DFT results

| formula | space group | theory | calculated energy band gap [eV] |
|---|---|---|---|
| SrCaMnSe3 | Cmcm | r2SCAN+rVV10 | 1.96 |
| SrMnTeO6 | P312 | SCAN+rVV10 | 2.24 |